First-principles data

trigonal Mg2VO3 (magnesium vanadium oxide) (P-3m1), temperature: 300; Boltzmann equation in PET-OMat, on a structure that the potential relaxed and DFT didn't; 4ph share of the total scattering rate of heat-carrying phonons at room temperature (phonon BTE with an ML potential): 9.4 %; phonon MFP at 50% of cumulative κ_L at room temperature from the Boltzmann transport equation with an MLIP: 18.0 nm; a-axis lattice thermal conductivity at room temperature (BTE, machine-learned potential): 21.36 W/m-K; lattice thermal conductivity κ_b at room temperature from BTE calculations with an ML potential: 21.36 W/m-K; c-axis lattice thermal conductivity at room temperature from the Boltzmann transport equation with a machine-learned potential: 15.25 W/m-K